First-principles data

At the DFT-PBEsol level, Ni4Pt3Co in No. 123 shows a DOS near EF (about ±0.2 eV) of 1.394 states/eV per atom, a spin polarization near the Fermi level of -59.26 % and a largest local magnetic moment (spin contribution) of 1.893 μ_B. At the HSE06+SOC level, holes in CdGeO3 ilmenite in R-3 shows a peak τ-scaled power factor σS²/τ at 300 K of 42 ×10¹⁰ W/(m K² s), a peak τ-scaled power factor σS²/τ at 600 K of 52 ×10¹⁰ W/(m K² s) and a peak τ-scaled power factor σS²/τ at 900 K of 56 ×10¹⁰ W/(m K² s). According to DFT (r2SCAN), SmCrS3 in Pnma (at 300 K) has a median phonon mean free path for heat conduction of 34 nm, a median velocity of the phonons responsible for heat conduction of 2.8 km/s and a median τ of heat-carrying phonons of 11 ps. According to DFT (r2SCAN), an iron dopant on a nickel site (site 3 of 3) in Ni5Mo in No. 65 (1 in 30) has an a of 3.558 angstrom, a b-axis length of 10.60 angstrom, a length of lattice vector c of 3.581 angstrom, an average distance from the dopant site to its 12 nearest neighbors of 2.526 angstrom and a per-atom volume change ΔV/V0 of 0.464 %. According to DFT (r2SCAN), Cu4Sr3Si2 in No. 12 has a bulk resistivity times mean free path along the axis where the product is largest of 50.6 ×10⁻¹⁶ Ω m². At the DFT (r2SCAN) level, Cu6ZnGa2 in C2/m shows a width of the hyperbolic frequency range of 0.00 eV and a mean imaginary dielectric constant ε₂ due to interband transitions at wavelengths of 800 to 2500 nm of 14. According to hybrid DFT (HSE06), ZrRbCs2Cl6 in No. 166 has a maximum magnitude of the atomic-sphere moment μ(Zr) of 0.56 μ_B. According to r2SCAN+rVV10 with HSE06 band edges, the NaCl(001)/Rh(111) interface has a Schottky barrier to the conduction band of 2.96 eV. According to DFT (r2SCAN), Al3IrNb12 in No. 47 has an electron occupation of the 4d subshell per niobium atom of 4.3, an occupied Nb 4d band centre relative to EF of -1.99 eV, an electron occupation of the 5d subshell per iridium atom of 7.7, an occupied Ir 5d band centre relative to EF of -3.58 eV, an electron occupation of the 3p subshell per aluminum atom of 2.2 and an occupied Al 3p band centre relative to EF of -2.53 eV. According to DFT (r2SCAN), Zn5MgO6 in No. 164 (-0.5% uniaxial strain along [0001]) has an a of 3.016 angstrom, a length of lattice vector c of 14.66 angstrom, a density ρ of 6.430 g/cm^3, a mean nearest-neighbour distance of 2.123 angstrom, a shortest O nearest-neighbour distance of 2.102 angstrom and a longest O–neighbour distance in the first coordination sphere of 2.139 angstrom. At the r2SCAN+U level, Sr2CoRuO6 in C2/m shows a C44 of 62.8 GPa, a C55 of 89.9 GPa, a C66 of 65.6 GPa, a C15 of 2.6 GPa, a C25 of -5.3 GPa and a C35 of -1.9 GPa. According to DFT (r2SCAN), the (001) surface of RuBi2O6 in No. 12 (outermost layer Bi, subsurface O) has a magnetization integrated within the sphere around each topmost Ru atom of 0.65 μ_B. According to r2SCAN+SOC, Li2P2Se6 in No. 12 has a spin-orbit-induced spin splitting in the valence band of 0.00 meV, a valence-band spin-splitting constant of 0.00 eV Å, a spin-splitting energy ΔE (CB) of 0.00 meV and a spin-splitting coefficient αCB of 0.00 eV Å. At the DFT-PBEsol level, CsAuF6 (cesium hexafluoroaurate(V)) in No. 166 (+1% biaxial strain in the (0001) plane) shows a lowest optical-branch frequency at the BZ center (negative for an imaginary mode) of -26.36 cm^-1. At the hybrid DFT (HSE06) level, UK2O3S in No. 71 shows a calculated lowest direct bandgap of 3.12 eV, a calculated band gap including spin-orbit coupling of 2.69 eV and a calculated SOC-corrected minimum direct gap of 2.80 eV. At the DFT (r2SCAN) level, ZnPdMgSc in No. 216 shows an E_f of -0.6 eV atom⁻¹.